[Boltzmann equation in r2SCAN+U] MgFeGaO4 (space group Imma) (remark: without scattering by spins): ratio of the best direction's lattice thermal conductivity to the worst's at 300 K by the Boltzmann equation in r2SCAN+U = 1.04, lattice thermal conductivity in its worst direction at 300 K by the Boltzmann equation in r2SCAN+U = 20.69 W/(m K), mean lattice thermal conductivity in r2SCAN+U at 300 K = 21.05 W/(m K)